Compound & Space group & Functional & Calculated least direct gap [eV] & Calculated band gap with spin-orbit coupling [eV] & Calculated least direct gap with spin-orbit coupling [eV] \\
\hline
SrPbCdO2Cl2 & Cm & HSE06 & 3.99 & 3.78 & 3.82 \\